Calculated properties

formula  space group  functional  result
Cs2UIBr5  I4mm  r2SCAN+U  electron density-of-states effective mass 8.2 m0; effective density of states at the conduction band edge at room temperature 5.9e+20 cm^-3; ΔE to next CB (same spin) 0.00 eV; ΔE from CBM to opposite-spin CBM 1.01 eV; hole effective mass 5.2 m0; hole density-of-states effective mass 3.1 m0
K2TiO2Se  C2/c  r²SCAN  electron density-of-states effective mass 4.0 m0; effective density of states at the conduction band edge at room temperature 2e+20 cm^-3; energy difference between the first and second conduction bands 0.33 eV; hole effective mass 1.9 m0; hole density-of-states effective mass 3.8 m0; effective DOS N_v (T = 300 K) 1.9e+20 cm^-3
magnesium manganese fluoride MgMnF6  No. 148  r2SCAN+U  electron density-of-states effective mass 6.8 m0; effective density of states at the conduction band edge at room temperature 4.4e+20 cm^-3; ΔE to next CB (same spin) 0.12 eV; ΔE from CBM to opposite-spin CBM 0.79 eV; hole effective mass 4.9 m0; hole density-of-states effective mass 6.7 m0
C1 K1 O7 P1 Ti1  No. 4  r²SCAN  electron density-of-states effective mass 20 m0; effective density of states at the conduction band edge at room temperature 2.3e+21 cm^-3; energy difference between the first and second conduction bands 0.00 eV; hole density-of-states effective mass 33 m0; effective DOS N_v (T = 300 K) 4.8e+21 cm^-3; ΔE(VB1–VB2) 0.00 eV
strontium bismuth gallium oxide Sr2BiGaO6  No. 14  r²SCAN  electron density-of-states effective mass 0.59 m0; effective density of states at the conduction band edge at room temperature 1.1e+19 cm^-3; energy difference between the first and second conduction bands 1.96 eV; hole effective mass 2.1 m0; hole density-of-states effective mass 3.8 m0; effective DOS N_v (T = 300 K) 1.8e+20 cm^-3
yttrium carbide Y4C3  No. 220  r²SCAN  electron density-of-states effective mass 0.74 m0; effective density of states at the conduction band edge at room temperature 1.6e+19 cm^-3; energy difference between the first and second conduction bands 0.00 eV; hole effective mass 0.27 m0; hole density-of-states effective mass 0.65 m0; effective DOS N_v (T = 300 K) 1.3e+19 cm^-3
As1 Ba1 F5  No. 57  r²SCAN  electron density-of-states effective mass 1.4 m0; effective density of states at the conduction band edge at room temperature 4.4e+19 cm^-3; energy difference between the first and second conduction bands 0.11 eV; hole effective mass 3.5 m0; hole density-of-states effective mass 3.6 m0; effective DOS N_v (T = 300 K) 1.7e+20 cm^-3
barium silver chromium sulfide BaAg2CrS4  No. 121  r²SCAN  electron density-of-states effective mass 3.8 m0; effective density of states at the conduction band edge at room temperature 1.8e+20 cm^-3; ΔE to next CB (same spin) 0.14 eV; hole effective mass 0.80 m0; hole density-of-states effective mass 0.82 m0; effective DOS N_v (T = 300 K) 1.9e+19 cm^-3
Ge2 Mg1 Ni1 O6  No. 15  r2SCAN+U  electron density-of-states effective mass 0.37 m0; effective density of states at the conduction band edge at room temperature 5.7e+18 cm^-3; ΔE to next CB (same spin) 1.14 eV; hole effective mass 4.4 m0; hole density-of-states effective mass 4.7 m0; effective DOS N_v (T = 300 K) 2.5e+20 cm^-3
Be1 Cs2 S4 Si1  No. 70  r2SCAN+rVV10  electron density-of-states effective mass 1.6 m0; effective density of states at the conduction band edge at room temperature 5.3e+19 cm^-3; energy difference between the first and second conduction bands 0.00 eV; hole effective mass 1.9 m0; hole density-of-states effective mass 3.5 m0; effective DOS N_v (T = 300 K) 1.6e+20 cm^-3
Sr3CoTa2O9  P-3m1  r2SCAN+U  electron density-of-states effective mass 0.80 m0; effective density of states at the conduction band edge at room temperature 1.8e+19 cm^-3; ΔE to next CB (same spin) 0.58 eV; hole effective mass 6.6 m0; hole density-of-states effective mass 7.6 m0; effective DOS N_v (T = 300 K) 5.3e+20 cm^-3
cesium thallium bromide Cs2TlBr3  No. 12  r2SCAN+rVV10  electron density-of-states effective mass 0.65 m0; effective density of states at the conduction band edge at room temperature 1.3e+19 cm^-3; energy difference between the first and second conduction bands 0.78 eV; hole effective mass 5.6 m0; hole density-of-states effective mass 8.4 m0; effective DOS N_v (T = 300 K) 6.1e+20 cm^-3
Tl3YAc2S6  C2/m  r2SCAN+rVV10  electron density-of-states effective mass 1.6 m0; effective density of states at the conduction band edge at room temperature 5.2e+19 cm^-3; energy difference between the first and second conduction bands 0.17 eV; hole effective mass 0.41 m0; hole density-of-states effective mass 0.42 m0; effective DOS N_v (T = 300 K) 6.9e+18 cm^-3
Co1 Ge1 Se1  No. 4  r²SCAN  electron density-of-states effective mass 3.0 m0; effective density of states at the conduction band edge at room temperature 1.3e+20 cm^-3; energy difference between the first and second conduction bands 0.00 eV; hole effective mass 1.2 m0; hole density-of-states effective mass 1.9 m0; effective DOS N_v (T = 300 K) 6.6e+19 cm^-3
C12H20ClN5  P-1  r2SCAN+rVV10  electron density-of-states effective mass 13 m0; effective density of states at the conduction band edge at room temperature 1.2e+21 cm^-3; energy difference between the first and second conduction bands 0.09 eV; hole effective mass 13 m0; hole density-of-states effective mass 11 m0; effective DOS N_v (T = 300 K) 8.8e+20 cm^-3
PbHg2F8  I-42m  r²SCAN  electron density-of-states effective mass 0.29 m0; effective density of states at the conduction band edge at room temperature 3.8e+18 cm^-3; energy difference between the first and second conduction bands 4.41 eV; hole effective mass 2.5 m0; hole density-of-states effective mass 6.3 m0; effective DOS N_v (T = 300 K) 4e+20 cm^-3
H1 La1 S1  No. 194  r²SCAN  electron density-of-states effective mass 0.47 m0; effective density of states at the conduction band edge at room temperature 8e+18 cm^-3; energy difference between the first and second conduction bands 0.60 eV; hole effective mass 1.2 m0; hole density-of-states effective mass 3.4 m0; effective DOS N_v (T = 300 K) 1.6e+20 cm^-3
Cs2VPoSe2  C2/m  r2SCAN+rVV10  electron density-of-states effective mass 2.5 m0; effective density of states at the conduction band edge at room temperature 1e+20 cm^-3; ΔE to next CB (same spin) 0.06 eV; hole effective mass 8.2 m0; hole density-of-states effective mass 7.9 m0; effective DOS N_v (T = 300 K) 5.5e+20 cm^-3
manganese platinum oxide MnPt3O6  No. 65  r2SCAN+U  electron density-of-states effective mass 4.4 m0; effective density of states at the conduction band edge at room temperature 2.3e+20 cm^-3; ΔE to next CB (same spin) 0.04 eV; hole effective mass 0.83 m0; hole density-of-states effective mass 5.1 m0; effective DOS N_v (T = 300 K) 2.9e+20 cm^-3
Bi2 Cu2 O2 S1 Te1  No. 99  r²SCAN  electron density-of-states effective mass 0.71 m0; effective density of states at the conduction band edge at room temperature 1.5e+19 cm^-3; energy difference between the first and second conduction bands 0.68 eV; hole effective mass 0.53 m0; hole density-of-states effective mass 3.4 m0; effective DOS N_v (T = 300 K) 1.6e+20 cm^-3
Fe1 Li1 Na3 O6 Zn1  No. 5  r2SCAN+U  electron density-of-states effective mass 21 m0; effective density of states at the conduction band edge at room temperature 2.3e+21 cm^-3; ΔE to next CB (same spin) 0.93 eV; hole effective mass 17 m0; hole density-of-states effective mass 18 m0; effective DOS N_v (T = 300 K) 1.9e+21 cm^-3
rubidium potassium silver bromide Rb2K3AgBr6  No. 12  r2SCAN+rVV10  electron density-of-states effective mass 0.41 m0; effective density of states at the conduction band edge at room temperature 6.6e+18 cm^-3; energy difference between the first and second conduction bands 2.31 eV; hole effective mass 15 m0; hole density-of-states effective mass 13 m0; effective DOS N_v (T = 300 K) 1.1e+21 cm^-3
ordered Rb0.25Na0.75NO3  No. 155  r²SCAN  electron density-of-states effective mass 2.8 m0; effective density of states at the conduction band edge at room temperature 1.2e+20 cm^-3; energy difference between the first and second conduction bands 0.34 eV; hole density-of-states effective mass 29 m0; effective DOS N_v (T = 300 K) 3.9e+21 cm^-3; ΔE(VB1–VB2) 0.29 eV
silver chromium zirconium sulfide AgCrZrS4  No. 8  r²SCAN  electron density-of-states effective mass 2.4 m0; effective density of states at the conduction band edge at room temperature 9.1e+19 cm^-3; ΔE to next CB (same spin) 0.01 eV; hole effective mass 0.72 m0; hole density-of-states effective mass 0.96 m0; effective DOS N_v (T = 300 K) 2.4e+19 cm^-3